When MnSn2 in I4/mcm is calculated with BEEF-vdW (remark: in its own antiferromagnetic order), the magnetization M is 0.00 μB per atom.
When NaZnGaF₆ in P-31c, no. 163 is calculated with r2SCAN shifted to the HSE06 gap, the refractive index in the long-wavelength limit is 1.41, the optical dielectric constant is 1.99, the n at 589 nm is 1.42, the long-wavelength Δn is 0.021, the birefringence (λ = 589 nm) is 0.022 and the Vd is 100.
When Ba₃In₂O₆ (001) with a TaN (11-20) [P-62m] overlayer is calculated with r2SCAN+rVV10, the smallest cross-interface atomic separation is 1.86 Å.
We ran PET-OMat-S (machine-learned potential) on WAu₄ in R-3m, no. 166 and found that its K0 is 156 GPa.
When Sr2Pt3Al4Ge in P-4m2 is calculated with r2SCAN, the number of electrons in occupied 4p states per Ge atom is 3.1 and the EF-referenced center of mass of the occupied Ge 4p partial DOS is -3.53 eV.
When L12 FePt₃ (at 2.5 GPa) is calculated with PBEsol (remark: not the ground state), the near-Fermi-level density of states (DOS, window half-width ≈ 0.2 eV) is 1.176 states/eV per atom, the average electron speed at the Fermi level is 3.078 10⁵ m/s, the spin polarisation near the Fermi level is -41.14 % and the largest local magnetic moment (spin contribution) is 3.148 Bohr magnetons. Experiment gives FePt3 (Pm-3m) at ambient pressure an ordered moment of 3.3 μB (for Fe).
We ran r2SCAN on YFe₂P₂ in I4/mmm, no. 139 (remark: The state that began with all its spins parallel has lost its moments, and lies 7.1 meV per spin above this order in r2SCAN, which is far less than parallel spins do in the model. So its spins don't follow the model, and none of these values can be relied on) and found that its avg. spin mag. moment per Fe (own + induced) is 0.79 Bohr magnetons.
When the 119Sn Mössbauer spectrum of Ca2Pt4AlSn3 in P-4m2 is calculated with r2SCAN, the mean isomer shift δ with respect to CaSnO₃ or SnO₂ is 1.58 mm/s.